With r²SCAN, we obtain for CoPd$_7$ [I4/mmm] a unit-cell volume (Z = 2) of 233.6 Å³.
With r2SCAN+rVV10, we obtain for YBiOSe$_2$ [P4/nmm] a unit-cell volume of 233.4 Å³ and a number of formula units Z of 2.
Calculations on Ta$_4$HfV$_3$C$_6$ [P1] with SevenNet-l3i5 (machine-learned potential) yield a unit-cell volume (14 atoms) of 166.9 Å³.
With MACE-MPA-0 (machine-learned potential), we obtain for ScMn$_3$Pt$_{12}$ [P4/mmm] a unit-cell volume of 246.9 Å³ and a number of atoms in the cell of 16.
With r2SCANh, we obtain for Sc$_2$InS$_4$ [Fd$\bar{3}$m] a unit-cell volume of 1253 Å³ and a number of atoms in the cell of 56.
Calculations on BaCu$_6$P$_2$ [P4/mmm] with r²SCAN yield a unit-cell volume (Z = 1) of 144.1 Å³.
With PBE, we obtain for MgGa$_2$C$_2$ [P$\bar{6}$m2] a unit-cell volume (Z = 1) of 70.38 Å³ and a volume per atom of 14.08 Å³.
With LDA, we obtain for Hf4N3O [Cmmm] a unit-cell volume of 178.0 Å³, a number of formula units Z of 2 and a volume per atom of 11.13 Å³.
With PBE, we obtain for UIrSi [Pnma] a unit-cell volume of 203.9 Å³ and a number of formula units Z of 4.
With LDA, we obtain for Heusler TiFe$_2$Sn a unit-cell volume (Z = 4) of 207.0 Å³.
Calculations on cubic CaZrO3 [Pm-3m] with r²SCAN yield a unit-cell volume (Z = 1) of 69.52 Å³.
Calculations on ZrInAl$_2$ [I$\bar{4}$m2] with PET-MAD-S 1.6 (machine-learned potential) yield a unit-cell volume (Z = 2) of 150.7 Å³.
With r²SCAN, we obtain for Zn4OTeS2 [P-42m] a unit-cell volume of 154.4 Å³ and a number of atoms in the cell of 8.
With SevenNet-l3i5 (machine-learned potential), we obtain for VW$_3$N$_4$ [Imm2] a unit-cell volume (Z = 2) of 161.4 Å³.
Calculations on La$_3$InSn$_3$ [C2/m] with r2SCAN+D3(BJ) yield a unit-cell volume of 847.7 Å³ and a number of formula units Z of 4.
With HSE06, we obtain for PdIn [Pm$\bar{3}$m] a unit-cell volume of 34.96 Å³ and a number of atoms in the cell of 2.